Calculated properties

Within r2SCAN, cubic perovskite RbMgF3 is found to have a band gap at 300 K in r2SCAN of 7.17 eV.